Simulation summary

trigonal SnZrHfTe6 [P3m1, trigonal]
functional: rVV10
bulk modulus K: 29 GPa

monoclinic titanium(III) oxyfluoride [P2/m, monoclinic]
functional: r²SCAN+U
bulk modulus K: 175 GPa

trigonal MoZrTa2P4 [P3m1, trigonal]
functional: PET-MAD-S 1.6 (machine-learned potential)
bulk modulus K: 155 GPa

Al6PAs2Sb3 [P3m1]
functional: PET-MAD-S 1.6 (machine-learned potential)
bulk modulus K: 59 GPa

Ti3Mo2Al [P4/mmm]
functional: EAM (force field)
remark: doubtful: it relaxed to a cell whose proportions differ from the given one's by over 8%
bulk modulus K: 129 GPa

Cs2GeSe3 [C2/m]
functional: r²SCAN+rVV10
bulk modulus K: 15 GPa

Mg2NiLi [Fm-3m]
functional: MACE-MPA-0 (machine-learned potential)
bulk modulus K: 50 GPa

tetragonal InRh5Sc2B2 [P4/mbm, tetragonal]
functional: DFT-r2SCAN
bulk modulus K: 200 GPa

ZrSn2O6 [Pbcn]
functional: DFT-r2SCAN
bulk modulus K: 189 GPa

YHSe [P63/mmc]
functional: DFT-r2SCAN
bulk modulus K: 86 GPa

monoclinic GaTlZnSe2Te2 [C2, monoclinic]
functional: DFT-PBEsol
bulk modulus K: 32 GPa

triclinic C14H8Mn2MoN12 [P-1, triclinic]
functional: r²SCAN+rVV10
bulk modulus K: 21 GPa